Calculated properties

r2SCAN gives Nb5Mo4 (I4/mmm) a states at the Fermi level of 0.62 per eV per atom. HSEsol+SOC predicts that Y$_3$Sc$_2$SiTe$_5$ (C2/m) ((010) plane strained biaxially by +1.6%) has a density of states within about 0.4 eV of the Fermi level of 0.269 states/eV per atom. r²SCAN with spin–orbit coupling gives ZnInON (Pmc2$_1$) a valence spin splitting of 8 meV, a conduction spin splitting of 0.00 meV and a conduction spin splitting coefficient α of 0.09 eV Å. r2SCAN predicts that Sc2TiNiCu2Al3 (Amm2) has a nearest neighbours (Ni–Al) of 2.41 Å, a nearest neighbours (Cu–Al) of 2.57 Å, a nearest neighbours (Ti–Cu) of 2.66 Å and a nearest neighbours (Sc–Cu) of 2.72 Å. r²SCAN+rVV10 with HSE06 band edges gives a vacancy on the magnesium sublattice in ordered Mg$_{0.5}$Zn$_{0.5}$Se (Pmc2$_1$) an emission width at 300 K (electron capture at charge -1) of 0.36 eV. r2SCAN predicts that ordered Ba$_{1.5}$Sr$_{0.5}$MgTeO$_6$ (R3m) has a refractive indices for light polarised (across c) of 1.918 and a refractive indices for light polarised (along c) of 1.917. r2SCAN gives Ti$_3$FeRu$_4$ (P4/mmm) a site moments (Fe) of 3.42 μB. HSE06 predicts that Hf 4f7/2 core-level photoemission in HfGeO$_4$ (I4$_1$/a) has a binding energy from the valence band top of 13.82 eV. r²SCAN with spin–orbit coupling gives La$_3$Ag$_3$Bi$_4$ (I$\bar{4}$3d) a valence spin splitting of 8 meV and a conduction spin splitting of 12 meV. r2SCAN predicts that Y$_3$Ga$_8$Al$_3$ (Immm) has an electrons per atom (filled shells, Al 3p) of 2.0 and a band centre from the Fermi level (filled shells, Al 3p) of -4.38 eV. PBEsol gives RhCo$_5$ (P4/mmm) a volume of 11.1 Å³/atom. r²SCAN+rVV10 gives Al$_2$TeSe$_2$ (I4$_1$md) a highest phonon frequency of 443 cm-1, a highest longitudinal phonon frequency at gamma of 443 cm-1, a mean phonon frequency of 199 cm-1, a Debye temperature of the mean phonon frequency of 383 K, a widest phonon gap of 57 cm-1 and a zero point energy of 37.1 meV/atom.